crystal; space group; theory; result
ordered Sn0.1Si0.4Ge0.5; Imm2; GFN1-xTB (tight binding); conventional cell volume (20 atoms) 478.0 Å³
LaCuAl5; P4/mmm; vdW-DF; "conventional cell volume 144.1 Å³; number of formula units Z 1"
Rb2PdF3Cl; Amm2; HISS; "conventional cell volume (Z = 2) 323.6 Å³; volume per atom 23.11 Å³"
Na3NpTi2S6; C2/m; r²SCAN; "conventional cell volume 485.3 Å³; number of formula units Z 2; volume per atom 20.22 Å³"